First-principles data

Within DFT-PBEsol, ScMn$_{2}$Al$_{5}$ in I4/mmm, no. 139 is found to have a cell volume V (Z = 2) of 237.4 Å³.
α-magnesium orthosilicate was studied in DFT-PBEsol, where its conventional cell volume equals 290.3 Å³, its number of formula units Z equals 4 and its volume per atom equals 10.37 Å³.
Within mBEEF, LaPtSiGe in Amm2, no. 38 is found to have a cell volume of 318.1 Å³, a number of atoms in the cell of 16 and a volume per atom of 19.88 Å³.
Within DFT-r2SCAN, SrLaYF$_{8}$ in C2, no. 5 is found to have a cell volume V of 311.4 Å³ and a number of formula units Z of 2.